{"formula": "Y8P3Se4S", "sg": "R-3m, rhombohedral", "xc": "r2SCAN", "band centre from the Fermi level (filled shells, S 3p) [eV]": -5.44}
{"formula": "RbCuInF6", "sg": "Imma, orthorhombic", "xc": "r2SCAN+U", "electrons per atom (filled shells, Rb 4p)": 6.0, "band centre from the valence band top (filled shells, Rb 4p) [eV]": -8.78, "electrons per atom (filled shells, Cu 3d)": 9.1, "band centre from the valence band top (filled shells, Cu 3d) [eV]": -2.85, "electrons per atom (filled shells, In 5s)": 0.4, "band centre from the valence band top (filled shells, In 5s) [eV]": -5.69}
{"formula": "YZn11Ge", "sg": "C2/m, monoclinic", "xc": "r2SCAN", "bulk modulus [GPa]": 87}
{"formula": "LiBa4Sb3O12", "sg": "Im-3m, cubic", "xc": "HSE06", "calculated band gap with spin-orbit coupling [eV]": 3.51}
{"formula": "palladium dioxide (PdO2)", "sg": "Pnnm, orthorhombic", "xc": "r2SCAN with spin–orbit coupling", "remark": "The undoped crystal's own electrons and holes change the coefficient by 10 μV/K or more up to 10²⁰ per cm³ at 600 K and up to 10²¹ at 900 K, and the second set's often at heavier doping and lower temperature too. Those values, of which some even have their sign reversed, hang on the gap, and on giving electrons and holes the same relaxation time. r2SCAN usually makes a gap too narrow. HSE06 gives these bands a gap of 1.41 eV", "undoped Seebeck coefficient with scattering by density of states (300 K) [μV/K]": 368, "undoped Seebeck coefficient with scattering by density of states (600 K) [μV/K]": -46, "undoped Seebeck coefficient with scattering by density of states (900 K) [μV/K]": -153}
{"formula": "Fm-3m Xe(110) on P2/c YTaO4(11-1), fit 3", "xc": "r2SCAN+rVV10 with HSE06 band edges", "valence offset (film less substrate) [eV]": 0.147, "conduction offset (film less substrate) [eV]": 1.48}
{"formula": "Fe2Rh4ZnGa", "sg": "P4/mmm, tetragonal", "case": "(101) face, terminated by half a layer of ZnGa over 2 Rh", "xc": "r2SCAN", "surface energy [J/m²]": 2.57}
{"formula": "a-As42Te39Se19", "xc": "r2SCAN", "remark": "a learned potential made the glass", "static dielectric constant": 20.894}
{"formula": "MgZn4S3Te2", "sg": "R3m, rhombohedral", "xc": "r2SCAN", "lattice constant a [Å]": 4.041, "lattice constant c [Å]": 50.38, "density [g/cm³]": 4.455, "mean distance to the nearest neighbour [Å]": 2.427}
{"formula": "LiTlAgCl3", "sg": "P21/m, monoclinic", "xc": "r2SCAN+rVV10", "formation energy [eV per atom]": -1.29}
{"formula": "LiNi(CO3)(SO4)", "sg": "P21, monoclinic", "xc": "r2SCAN+U shifted to the HSE06 gap", "refractive index at long wavelengths": 1.84, "electronic permittivity": 3.38, "refractive index at 589 nm": 2.30, "birefringence at long wavelengths": 0.519, "birefringence at 589 nm": 1.295, "onset of direct absorption at 1 per μm [eV]": 2.14}
{"formula": "La3GaSi2", "sg": "Pnma, orthorhombic", "xc": "r2SCAN", "calculated band gap [eV]": 0.00}
{"formula": "Zn2SeTe", "sg": "Cm, monoclinic", "case": "(010) face, 8.3 Å thick film", "xc": "HISS", "calculated band gap [eV]": 3.10, "expt.": "bulk ZnSe0.5Te0.5 (alloy, F-43m): band gap 2.3 eV"}
{"formula": "MgMnSi", "sg": "P4/nmm", "case": "-1.2% uniaxial strain along [001]", "xc": "AM05+SOC", "net magnetic moment [μB per atom]": 0.55}
{"formula": "R-3m NaTmS2(0001) on I41/amd TbPO4(100)", "xc": "r2SCAN+rVV10 with HSE06 band edges", "remark": "4f levels left out", "valence offset (film less substrate) [eV]": 4.24, "conduction offset (film less substrate) [eV]": -0.50}
{"formula": "Co3Cr4(PO4)6", "sg": "P-1", "xc": "r2SCAN+U", "formation energy [eV per atom]": -2.33}
{"formula": "BaP3", "sg": "P21/c, monoclinic", "case": "conduction-band electrons", "xc": "HSE06 with spin–orbit coupling", "Seebeck coefficient at 900 K (doping 1e+18 per cm³) [μV/K]": -770, "Seebeck coefficient at 900 K (doping 1e+19 per cm³) [μV/K]": -572, "Seebeck coefficient at 900 K (doping 1e+20 per cm³) [μV/K]": -374, "Seebeck coefficient at 900 K (doping 1e+21 per cm³) [μV/K]": -179}
{"formula": "CsCeTa2O7", "sg": "P4/mmm", "xc": "r2SCAN+U shifted to the HSE06 gap", "refractive index at 589 nm (across c)": 1.96, "refractive index at 589 nm (along c)": 2.01}
{"formula": "SiC(110) (zinc blende type)/Ga(010) interface", "xc": "r2SCAN+rVV10", "remark": "this method failed its lab check", "work of separation [J/m²]": 2.60, "work of adhesion (at most twice the metal's surface energy) [J/m²]": 2.60, "contact angle [degrees]": 15, "expt.": "Ga on SiC: work of adhesion 0.35 J/m² (1073 K, liquid metal)"}
{"formula": "FeCoPd2As2", "sg": "P-4m2, tetragonal", "xc": "PBEsol", "elastic constant C13 [GPa]": 154.0, "elastic constant C33 [GPa]": 311.3, "elastic constant C44 [GPa]": 28.35, "largest spin moment on one atom [μB]": 0.153, "Poisson's ratio (Hill average)": 0.390, "longitudinal speed of sound in a polycrystal [km/s]": 5.003}
{"formula": "BaCaZn2Ge2", "sg": "P-3m1, trigonal", "case": "lattice parameters set to BaCaZn2Sn2 values", "xc": "BEEF-vdW", "density of states within about 0.2 eV of the Fermi level [states/eV per atom]": 0.167}
{"formula": "SnGeS2", "sg": "Pm", "xc": "HSE06", "calculated least direct gap [eV]": 1.16, "calculated band gap with spin-orbit coupling [eV]": 0.43, "calculated least direct gap with spin-orbit coupling [eV]": 1.13}
{"formula": "ZrTi3N4", "sg": "Pm-3m, cubic", "case": "Si in dilute solid solution", "xc": "r2SCAN", "remark": "it replaces Zr; with a chemical potential of -2.88 eV for the replaced atom", "heat of solution from its element [eV]": 0.21}
{"formula": "Pt3Al", "sg": "Fm-3m, cubic", "xc": "EAM (force field)", "remark": "without LO-TO splitting", "highest zone-center phonon frequency [cm⁻¹]": 221}
{"formula": "Ca2Cu3Al", "sg": "P63/mmc, hexagonal", "xc": "r2SCAN", "reflectance (450 nm) [%]": 57, "reflectance (550 nm) [%]": 67, "reflectance (633 nm) [%]": 66, "reflectance (650 nm) [%]": 65}
{"formula": "Ca2ZnMoN4", "sg": "Pmn21, orthorhombic", "xc": "r2SCAN", "quadrupole coupling size (Zn) [MHz]": 4.23, "highest NQR line (Zn) [MHz]": 1.12, "field gradient Vzz (Mo) [×10²¹ V/m²]": 7.79, "field gradient's asymmetry (Mo)": 0.71, "quadrupole coupling size (Mo) [MHz]": 4.14, "highest NQR line (Mo) [MHz]": 1.15}
{"formula": "MgZnTe2", "sg": "Pmn21, orthorhombic", "case": "ε_[100] = +3%, uniaxial", "xc": "PET-MAD-S 1.6+D3(BJ) (machine-learned potential)", "energy relative to the unstrained cell [meV/atom]": 3.856, "uniaxial stress, positive in tension [GPa]": 1.352}
{"formula": "BaTaO3", "sg": "Pm-3m, cubic", "case": "(211) face", "xc": "r2SCAN", "surface energy [J/m²]": 1.31}
{"formula": "La3AuGa2", "sg": "P4/mmm", "xc": "HSE06", "density of states within about 0.4 eV of the Fermi level [states/eV per atom]": 0.645}
{"formula": "CsSi3O6(OH)", "sg": "P212121", "xc": "r2SCAN", "hole mass (along c) [m_e]": 11, "hole mass (along a) [m_e]": 35}
{"formula": "CsLiMnCl4", "sg": "P21/m, monoclinic", "xc": "r2SCAN+U+rVV10", "nearest neighbours (Li–Cl) [Å]": 2.31, "nearest neighbours (Mn–Cl) [Å]": 2.34, "nearest neighbours (Cs–Cl) [Å]": 3.32}
{"formula": "BaSrZn4", "sg": "Immm", "case": "neutral Ba vacancy, Ba-rich", "xc": "r2SCAN", "formation energy [eV]": 2.53}